First-principles data

With r²SCAN + spin-orbit coupling, we obtain for electrons in K2HfF6 [C2/c] (remark: The electrons are so heavy that they may hop rather than move in bands, which the calculation assumes) a 600 K Seebeck coefficient when doped to 1e+18 carriers per cubic centimeter of -784 μV/K, a 600 K Seebeck coefficient when doped to 1e+19 carriers per cubic centimeter of -585 μV/K, a 600 K Seebeck coefficient when doped to 1e+20 carriers per cubic centimeter of -387 μV/K and a 600 K Seebeck coefficient when doped to 1e+21 carriers per cubic centimeter of -190 μV/K.
With HSE06 + spin-orbit coupling, we obtain for hole-type charge carriers in Li4(BH4)(NH2)3 [I213] (remark: The holes are so heavy that they may hop rather than move in bands, which the calculation assumes) a 600 K Seebeck coefficient when doped to 1e+18 carriers per cubic centimeter of 815 μV/K, a 600 K Seebeck coefficient when doped to 1e+19 carriers per cubic centimeter of 617 μV/K, a 600 K Seebeck coefficient when doped to 1e+20 carriers per cubic centimeter of 419 μV/K and a 600 K Seebeck coefficient when doped to 1e+21 carriers per cubic centimeter of 223 μV/K.